RuMnHf2 (#123), Mössbauer signal from 99Ru nuclei | r2SCAN meta-GGA | isomer shift at Ru nuclei with respect to a metallic Ru absorber -0.03 mm/s | nuclear quadrupole coupling constant of ruthenium 0.09 mm/s | Ru-site V_zz 1.14 ×10²¹ V/m² | asymmetry parameter of the electric field gradient at Ru 0.00
Sc3Ru2Zn (P4/mmm), 99Ru Mössbauer spectrum | r2SCAN meta-GGA | isomer shift at Ru nuclei with respect to a metallic Ru absorber -0.07 mm/s | nuclear quadrupole coupling constant of ruthenium 0.21 mm/s | Ru-site V_zz 2.68 ×10²¹ V/m² | asymmetry parameter of the electric field gradient at Ru 0.00
IrRuF6 (#149), Mössbauer signal from 99Ru nuclei | r2SCAN meta-GGA | isomer shift at Ru nuclei with respect to a metallic Ru absorber -0.83 mm/s | nuclear quadrupole coupling constant of ruthenium 1.39 mm/s | Ru-site V_zz 18.0 ×10²¹ V/m² | asymmetry parameter of the electric field gradient at Ru 0.00
Ga2RhRu (#225), Mössbauer signal from 99Ru nuclei | r2SCAN meta-GGA | isomer shift at Ru nuclei with respect to a metallic Ru absorber -0.64 mm/s | nuclear quadrupole coupling constant of ruthenium 0.00 mm/s